First-principles data

Crystal & Space group & System & Theory & ε_⊥ (normal to the (0001) plane) [%] \\
\hline
WMo2S2Se2Te2 & P3m1 & -1% biaxial strain in the (0001) plane & r2SCAN+D3(BJ) & 0.365 \\
Mg2EuAs2 & P-3m1, trigonal & -0.5% isotropic strain within the (0001) plane & DFT-PBEsol & 0.332 \\